PBE run on Mn-Cu-In-Al compound MnCuInAl in #99 finished: unit cell volume (Z = 1) = 61.07 Å³, volume per atom = 15.27 Å³
PET-OMat-S (machine-learned potential) run on hafnium molybdenum carbide (HfMoC) in #156 finished: conventional cell volume = 42.55 Å³, number of atoms in the cell = 3, volume per atom = 14.18 Å³
rMS-RPBEl run on PtPb2 in Fm-3m finished: volume of the unit cell (12 atoms) = 306.0 Å³
r2SCAN run on Cr5GeB2 in I4/mcm finished: unit cell volume (32 atoms) = 350.1 Å³
r2SCAN run on CuAlTeSe in #24 finished: unit cell volume = 390.1 Å³, number of atoms in the cell = 16
PBE0 run on Li4S3OH4 in #6 finished: volume of the conventional unit cell = 161.3 Å³, number of formula units Z = 1, volume per atom = 13.44 Å³
PBEsol run on cubic perovskite PbSnO3 finished: volume of the unit cell = 67.69 Å³, number of atoms in the cell = 5, volume per atom = 13.54 Å³
PBEsol run on chalcopyrite ZnSiP2 finished: unit cell volume = 299.8 Å³, number of atoms in the cell = 16
PET-OMAD-S (machine-learned potential) run on gold gallium selenide (AuGaSe2) in #156 finished: cell volume = 99.63 Å³, number of atoms in the cell = 4
r2SCAN+rVV10 run on CrP2Se6 in #146 finished: volume of the conventional unit cell (hexagonal axes) = 655.3 Å³, number of atoms in the cell = 27
PBEsol run on GaPO4 in I-4 finished: unit cell volume = 180.8 Å³, number of atoms in the cell = 12
SOGGA run on silver lithium indium selenide (AgLiIn2Se4) in #82 finished: cell volume V = 420.0 Å³, number of formula units Z = 2
PBEsol run on titanium cobalt germanide (Ti4CoGe3) in #140 finished: cell volume (32 atoms) = 465.2 Å³, volume per atom = 14.54 Å³
r2SCAN run on Mn-Pt compound MnPt3 in #139 finished: unit cell volume = 120.2 Å³, number of formula units Z = 2
r2SCAN+rVV10 run on platinum rhodium telluride (Pt2RhTe4) in #166 finished: conventional cell volume (hexagonal axes) = 490.1 Å³, number of atoms in the cell = 21
r2SCAN run on V-Pd-Ga compound V2PdGa in #123 finished: unit cell volume (4 atoms) = 56.88 Å³